{"formula": "baddeleyite-type hafnium oxide", "case": "interstitial O", "xc": "DFT (r2SCAN)", "metastable acceptor ionization energy (0/1-) [eV]": 1.93, "metastable ε(1-/2-) − Ev [eV]": 1.38}